formula & symmetry & method & absorption cross section per particle volume (C$_{abs}$/V) for a small sphere immersed in water, 400 to 700 nm [μm²/μm³] & absorption cross section per particle volume (C$_{abs}$/V) for a small sphere immersed in water, 700 to 1350 nm [μm²/μm³] \\
\hline
Sr$_3$Au$_3$Zn$_2$ & No. 63 & r2SCAN & 27 & 5.4 \\
L12 YPt3 & Pm-3m & r2SCAN & 8.3 & 5.5 \\
TiWTc & No. 63 & r2SCAN & 7.7 & 4.0 \\
BaMg$_3$Rh$_2$ & No. 191 & r2SCAN & 20 & 8.0 \\
MgCu$_4$Al & No. 216 & r2SCAN & 16 & 5.4 \\
Ba$_2$Ca$_6$Rh & No. 225 & r2SCAN & 46 & 11 \\
RhPt & R-3m & r2SCAN & 7.8 & 1.5 \\
TaRhB & Cmcm & r2SCAN & 12 & 3.6 \\
Mg6ZnSn & Amm2 & r2SCAN & 6.0 & 1.6 \\
BaIn$_2$Sn$_3$ & No. 191 & r2SCAN & 13 & 2.6 \\
Sc$_2$IrPt$_3$Si$_4$ & No. 115 & r2SCAN & 14 & 6.5 \\
V$_6$NiIr & No. 200 & r2SCAN & 10 & 2.4 \\
AuAs$_2$Te & No. 10 & r2SCAN & 9.1 & 2.3 \\
MgRh$_4$Sn$_6$ & No. 121 & r2SCAN & 10 & 5.4 \\
Ta$_3$AsTe$_3$ & No. 176 & r2SCAN & 13 & 5.5 \\
Ta6O & C2/m & r2SCAN & 13 & 4.2 \\